With r²SCAN+rVV10, we obtain for FeZr₆Cl₁₅ in Im3̄m, cubic a unit-cell volume (Z = 2) of 1054 Å³.
Calculations on CsCdAs in P4/nmm, tetragonal with PBEsol yield a conventional cell volume of 183.4 Å³ and a number of atoms in the cell of 6.